Computed values

crystal; space group; method; remark; result
Hf3W2C2N3; R3m, rhombohedral; GGA-PBEsol; -; "unit cell volume (hexagonal axes, Z = 3) 333.4 Å³; volume per atom 11.11 Å³"
Ni2CuAl; I4/mmm, tetragonal; GGA-PBEsol; -; "cell volume (8 atoms) 89.53 Å³; volume per atom 11.19 Å³"
Ca2Mg2HfScGe4; Amm2, orthorhombic; PET-MAD-S 1.6 (machine-learned potential); -; conventional cell volume (Z = 2) 419.9 Å³
Fe2CoNi2; Cm; MACE-MPA-0 (machine-learned potential); -; "unit-cell volume (10 atoms) 113.6 Å³; volume per atom 11.36 Å³"
MgCu3; P-4m2; r²SCAN; -; "unit cell volume 162.2 Å³; number of formula units Z 3"
Ga3SiTe2; R3m, rhombohedral; r2SCAN+D4; -; volume of the conventional unit cell (hexagonal axes, 18 atoms) 488.3 Å³
K2NiF4-type Sr2CoO4; -; r2SCAN+rVV10; -; "unit cell volume 176.7 Å³; number of formula units Z 2"
Co2InSb; P21, monoclinic; GGA-PBEsol; -; cell volume V (8 atoms) 120.9 Å³
Sr3Ti2HfO9; P4/mmm; SevenNet-l3i5 (machine-learned potential); -; unit cell volume (15 atoms) 194.6 Å³
Mn2NiMoO6; R3, rhombohedral; SevenNet-0 (machine-learned potential); doubtful: it relaxed to a cell whose proportions differ from the given one's by over 8%; "cell volume (hexagonal axes) 341.8 Å³; number of formula units Z 3"
HfPt6Ag; P4/mmm, tetragonal; r²SCAN; -; unit-cell volume (Z = 1) 126.9 Å³
TaNb2N3; P-6m2, hexagonal; PET-OMat-S (machine-learned potential); -; "unit cell volume 66.31 Å³; number of atoms in the cell 6"